Computed values

We ran DFT (r2SCAN) on hexagonal Ga3Ti4 (space group #191) and found that its bulk modulus B is 130 GPa.
We ran DFT (r2SCAN) on orthorhombic Fe2WB (space group #63) and found that its bulk modulus B is 259 GPa.
We ran r²SCAN+rVV10 on orthorhombic ordered HgSe0.25S0.75 (space group #31) and found that its bulk modulus B is 56 GPa.
We ran r²SCAN+U on CrVO4 (space group P41) and found that its bulk modulus B is 142 GPa. In the lab, CrVO4 (CrVO4-type, Cmcm) shows a bulk modulus of 63 GPa.
We ran DFT (r2SCAN) on tetragonal AlFe6Si (space group #123) and found that its bulk modulus B is 164 GPa.
When tetragonal MoTa4 (space group #87) is calculated with PET-OMAD-S (machine-learned potential), the bulk modulus B is 190 GPa.
When monoclinic RhMg2Si2 (space group #12) is calculated with DFT (r2SCAN), the bulk modulus B is 102 GPa.
When rhombohedral Sn18AlZr30Si5 (space group #166) is calculated with DFT (r2SCAN), the bulk modulus B is 116 GPa.
When BaV2O6·H2O (space group P212121) is calculated with B3LYP (remark: it relaxed far from the starting structure), the bulk modulus B is 19 GPa.
When ZrPd9Ag2 (space group P4/mmm) is calculated with DFT (r2SCAN), the bulk modulus B is 164 GPa.
We ran PET-OMAD-S (machine-learned potential) on hexagonal ordered ScSb0.5P0.5 (space group #194) and found that its bulk modulus B is 82 GPa.
When monoclinic C8H8Br2N2O3 (space group #9) is calculated with r²SCAN+rVV10, the bulk modulus B is 15 GPa.
We ran r²SCAN+rVV10 on Hf(SO4)2 (space group Pnma) and found that its bulk modulus B is 95 GPa.
We ran DFT (r2SCAN) on Ca4As2N (space group I4/mmm) and found that its bulk modulus B is 58 GPa.
When hexagonal ordered Hf2CTe0.5Se0.5 (space group #187) is calculated with DFT (r2SCAN), the bulk modulus B is 159 GPa.
When tetragonal AlYO2S (space group #99) is calculated with DFT (PBEsol), the bulk modulus B is 125 GPa.